KRbH2 (space group P4/mmm) by PBEsol -> unit-cell volume 80.23 Å³, number of formula units Z 1
Co2N (space group Pnnm) by r2SCAN+rVV10 -> unit-cell volume 52.91 Å³, number of formula units Z 2
V4SeTe7 (space group P3m1) by r2SCAN+rVV10 -> unit-cell volume 306.4 Å³, number of formula units Z 1, volume per atom 25.54 Å³
K2TiTaO6 (space group Fm-3m) by LDA -> unit-cell volume (40 atoms) 480.5 Å³
RuTl2 (space group Fddd) by PBEsol -> unit-cell volume (24 atoms) 486.5 Å³
HfAuZn4 (space group P6/mmm) by MACE-MPA-0 (machine-learned potential) -> unit-cell volume 97.38 Å³, number of formula units Z 1, volume per atom 16.23 Å³
AlB3N4 (space group Imm2) by MACE-MPA-0+D3(BJ) (machine-learned potential) -> unit-cell volume (16 atoms) 150.8 Å³
ThWN3 (space group Pm-3m) by r2SCAN+rVV10 -> unit-cell volume (Z = 1) 62.30 Å³
BaLaAlO4 (space group I4mm) by vdW-DF-cx -> unit-cell volume (14 atoms) 189.1 Å³, volume per atom 13.50 Å³
ilmenite-type ZnSnO3 (space group R-3) by PBE -> unit-cell volume (hexagonal axes, Z = 6) 356.0 Å³
hcp Hf by r2SCAN+D3 -> unit-cell volume (2 atoms) 44.08 Å³
ordered In0.25Al0.75N (space group P3m1) by PBEsol -> unit-cell volume (8 atoms) 93.20 Å³, volume per atom 11.65 Å³
BeCd4Se5 (space group I-4) by PET-OMAD-S (machine-learned potential) -> unit-cell volume (20 atoms) 507.3 Å³
Ti4Cu5Ag7 (space group P-43m) by EAM (force field) -> unit-cell volume 259.4 Å³, number of atoms in the cell 16
CoMnCTe (space group Pmn21) by PBEsol -> unit-cell volume (8 atoms) 108.7 Å³
ilmenite MgSnO3 by SevenNet-0 (machine-learned potential) -> unit-cell volume (hexagonal axes, 30 atoms) 352.1 Å³, volume per atom 11.74 Å³
Ga4PN3 (space group P-43m) by MACE-MPA-0 (machine-learned potential) -> unit-cell volume (8 atoms) 110.5 Å³
Mg6IrCu2 (space group P-3m1) by PET-OMAD-S (machine-learned potential) -> unit-cell volume 152.7 Å³, number of formula units Z 1
Sb2Te3 (space group R-3m) by PBE+D3(BJ) -> unit-cell volume (hexagonal axes, 15 atoms) 471.5 Å³
BaP8 (space group P-1) by r2SCAN -> unit-cell volume 405.4 Å³, number of formula units Z 2
FePt (space group Pm-3m) by MEAM (force field) (remark: not the ground state) -> unit-cell volume 25.92 Å³, number of formula units Z 1, volume per atom 12.96 Å³
BaRhCu2 (space group R3m) by PET-OMat-S (machine-learned potential) -> unit-cell volume (hexagonal axes, Z = 3) 267.7 Å³
CaO by rigid-ion Morse (force field) -> unit-cell volume (8 atoms) 108.9 Å³, volume per atom 13.61 Å³
HfFe (space group P-6m2) by MACE-MPA-0 (machine-learned potential) -> unit-cell volume (2 atoms) 33.06 Å³
CaIrO3-type MgSiO3 by WC -> unit-cell volume 165.5 Å³, number of formula units Z 4
CsSrI3 (space group P63/mmc) by r2SCAN+rVV10 -> unit-cell volume (Z = 2) 427.2 Å³, volume per atom 42.72 Å³
LaMg2Si2 (space group I4/mmm) by r2SCAN -> unit-cell volume (10 atoms) 216.1 Å³, volume per atom 21.61 Å³
zincblende CdSe by r2SCAN -> unit-cell volume (8 atoms) 229.9 Å³
NiVO3 (space group Pnma) by r2SCAN+rVV10 -> unit-cell volume (Z = 4) 196.6 Å³
GaAlO3 (space group Pna21) by r2SCAN -> unit-cell volume 384.4 Å³, number of formula units Z 8
Li7Rh (space group Fm-3m) by r2SCAN -> unit-cell volume (32 atoms) 499.8 Å³
MnB2 (space group P6/mmm) by CHGNet 0.3.0 (machine-learned potential) (remark: not the ground state) -> unit-cell volume (Z = 1) 22.54 Å³